First-principles data

Crystal  Space group  Case  Theory  Minimum T with no imaginary phonon modes (SCPH + r²SCAN-corrected MLIP) [K]  SCPH anharmonicity σ at T = 600 K excluding zero-point fluctuations (interatomic potential corrected to the r2SCAN level)
Pb2CdS3  P-3m1  temperature: 600  self-consistent phonons (a learned potential corrected by r2SCAN, on DFT's structure as the potential relaxed it when warm)  0.0  0.49